InGa3P2Bi2 (space group Amm2) | DFT-r2SCAN | atomic volume: 27.1 Å^3/atom
C10H10Cl2Cr2N2O6 (space group P21/c) | r2SCAN+rVV10 shifted to the HSE06 gap | n (λ = 589 nm, E at 51° to a): 1.83 | refractive index at 589 nm for light polarized along b: 2.05 | refractive index at 31° from [001] at a wavelength of 589 nm: 2.05
GaCrS<sub>3</sub> (gallium chromium sulfide) (space group C2/c), at a temperature of 300 K | DFT-r2SCAN | median free path of the heat carriers: 220 nm | v<sub>median</sub> of heat-carrying phonons: 3.4 km/s | τ<sub>median</sub> of heat-conducting phonons: 47 ps
HfTiMnCo intermetallic (space group F-43m) | DFT-r2SCAN (remark: metallic, and in good metals electrons carry most of the heat) | bulk modulus divided by modulus of rigidity: 1.98 | P-wave velocity V<sub>P</sub>: 5.37 km/s | transverse sound velocity: 2.95 km/s | average elastic wave velocity v<sub>m</sub>: 3.28 km/s | characteristic Debye temperature Θ: 403 K | amorphous limit of the lattice thermal conductivity: 1.1 W/m-K
ordered SnTe<sub>0.8</sub>Se<sub>0.2</sub> (space group I4/m), (001) facet | r2SCAN+rVV10 | surface formation energy: 0.32 J/m²
AgCrSnSe<sub>2</sub>S<sub>2</sub> (space group Imm2), at a temperature of 300 K | DFT-r2SCAN | κ<sub>L</sub> along a in a single 100 nm grain: 1.4 W/m-K | intragranular κ<sub>lat</sub> along the b axis (grain size 100 nm): 1.8 W/m-K | single-grain lattice thermal conductivity κ<sub>l</sub> (c axis, 100 nm grain): 1.3 W/m-K
CsPuO<sub>4</sub> (cesium plutonium oxide) (space group P2<sub>1</sub>/c) | DFT-r2SCAN | Pu spin moment magnitude (with SOC): 0.90 μB
Tl<sub>2</sub>Ni(H<sub>2</sub>P<sub>2</sub>O<sub>7</sub>)<sub>2</sub>·2H<sub>2</sub>O (space group P-1) | r2SCAN+U+rVV10 | modulus of rigidity: 12 GPa | Young's modulus: 32 GPa
hafnium(IV) oxide (space group Pca2<sub>1</sub>), P<sub>O</sub> center, 4a site, fractional coordinates 0.13, 0.43, 0.36, growth limit where the defect forms most readily | r2SCAN with HSE06 band edges (remark: further charges may be stable) | defect formation energy of the +3 charge state for E<sub>F</sub> at the valence band edge: -4.23 eV | defect formation energy of the +2 charge state for E<sub>F</sub> at the valence band edge: -1.10 eV | defect formation energy of the +1 charge state for E<sub>F</sub> at the valence band edge: 1.25 eV | defect formation energy of the 0 charge state for E<sub>F</sub> at the valence band edge: 4.43 eV | defect formation energy of the -1 charge state for E<sub>F</sub> at the valence band edge: 7.68 eV
chalcopyrite CdGeP2 (space group I-42d), +0.8% biaxial strain in the (110) plane | DD-r2SCANH | energy at which optical absorption first reaches 10 per micrometre: 2.417 eV | reflectance R at λ = 589 nm: 34.38 % | real refractive index (589 nm): 3.824 | extinction coefficient at 589 nm: 0.192 | real refractive index (193 nm): 1.839 | extinction coefficient at 193 nm: 2.580 [measured: unstrained CdGeP2 (chalcopyrite, I-42d): refractive index 3.15 (at 10600 nm)]
Ba5Al (space group P4/mmm) | DFT-r2SCAN | number of electrons per f.u. not assigned to any atom: 0.04
MoNiGe (molybdenum nickel germanide) (space group Pnma) | MACE-MPA-0 (machine-learned potential) | E<sub>form</sub>: -0.22 eV/atom
TaMo<sub>3</sub> intermetallic (space group Immm) | DFT-r2SCAN | a-axis length: 3.187 Å | unit cell dimension b: 4.497 Å | lattice constant c: 18.02 Å | theoretical density: 12.06 g/cm3 | nearest-neighbor distance averaged over all atoms: 2.736 Å
Ag<sub>4</sub>Zn<sub>3</sub> intermetallic (space group I4/mmm) | DFT-r2SCAN | atomic volume: 15.8 Å^3/atom
Ca<sub>2</sub>CdSnN (calcium cadmium tin nitride) (space group P4/mmm) | MACE-MPA-0 (machine-learned potential) | elastic stiffness coefficient c<sub>44</sub>: 40.49 GPa | Hill-averaged Poisson ratio: 0.277 | longitudinal sound velocity v<sub>l</sub> (polycrystalline): 4.356 km/s | polycrystalline shear wave velocity: 2.419 km/s | Debye temperature Θ<sub>D</sub> from the average sound velocity: 285.5 K
HfTaCu<sub>2</sub>Ge<sub>4</sub> (hafnium tantalum copper germanide) (space group P4mm) | DFT-r2SCAN | abs(C<sub>Q</sub>) for Ta: 677 MHz | highest Ta NQR frequency: 145 MHz | EFG V<sub>zz</sub> (Cu): 1.91 ×10²¹ V/m² | quadrupole asymmetry parameter for copper: 0.01 | abs(C<sub>Q</sub>) for Cu: 10.2 MHz | highest Cu NQR frequency: 5.09 MHz
La2Ni3Cu (space group Fmmm) | DFT-r2SCAN | bulk elastic modulus: 86 GPa
RbSrGaF<sub>6</sub> (rubidium strontium gallium fluoride) (space group P312) | DFT-r2SCAN | energy above hull (E<sub>hull</sub>): 72 meV atom⁻¹ | cohesive energy: 4.54 eV/atom | theoretical density: 3.46 g/cm3
yttrium monoaluminate (space group R-3c) | DFT-r2SCAN | EFG V<sub>zz</sub> (O): 2.28 ×10²¹ V/m² | quadrupole asymmetry parameter for oxygen: 0.78 | abs(C<sub>Q</sub>) for O: 1.41 MHz | highest O NQR frequency: 0.386 MHz
CuCo<sub>3</sub>Sn<sub>2</sub>S<sub>8</sub> (copper cobalt tin sulfide) (space group Imm2), at a temperature of 300 K | DFT-r2SCAN | frequency ω at which the normalized cumulative κ<sub>L</sub> of 100 nm grains reaches 50%: 61 1/cm | frequency ω at which the normalized cumulative κ<sub>L</sub> of 100 nm grains reaches 90%: 161 1/cm
CaGeB<sub>2</sub>O<sub>6</sub> (space group C2/c), (001) facet | DFT-r2SCAN (remark: with the H2O split) | E<sub>ads</sub> (H<sub>2</sub>O, metal/metalloid ion site): -1.56 eV
InZr4Cu (space group P4/mmm) | DFT-HSE06 | DOS within ~0.4 eV of E<sub>F</sub>: 0.583 states/eV per atom | maximum zone-centre vibrational frequency of the computational cell: 211.6 1/cm
Na<sub>2</sub>PuAlH<sub>8</sub> (sodium plutonium aluminum hydride) (space group P2/m) | r2SCAN shifted to the HSE06 gap | long-wavelength refractive index: 2.34 | high-frequency dielectric constant: 5.47 | real refractive index (589 nm): 1.72 | optical anisotropy Δn in the long-wavelength limit: 0.641 | 589 nm birefringence: 1.354 | photon energy at which the direct absorption coefficient reaches 1 μm⁻¹: 1.47 eV
LaRuGa5 (space group P4/mmm) | DFT-r2SCAN | closest Ru–Ga contact distance: 2.56 Å | closest La–Ga contact distance: 3.11 Å